Simulation summary

Ba2AlNbO6 (space group Fm-3m), Mn on Nb's site; r2SCAN with HSE06 band edges; zero phonon line (hole capture at charge -2): 2.99 eV; relaxation energy (hole capture at charge -2): 1.08 eV; mean phonon energy (hole capture at charge -2): 63 meV; lower bound on the Huang Rhys factor (hole capture at charge -2): 17.1; classical barrier to nonradiative capture (hole capture at charge -2): 0.84 eV; emission peak if radiative (hole capture at charge -2): 1.91 eV
MgInAlTe<sub>4</sub> (space group I-4), Mg<sub>In</sub>; r2SCAN+rVV10 with HSE06 band edges (remark: further charges may be stable); zero phonon line (electron capture at charge 0): 1.72 eV; relaxation energy (electron capture at charge 0): 0.45 eV; mean phonon energy (electron capture at charge 0): 20 meV; lower bound on the Huang Rhys factor (electron capture at charge 0): 21.8; classical barrier to nonradiative capture (electron capture at charge 0): 0.91 eV; emission peak if radiative (electron capture at charge 0): 1.28 eV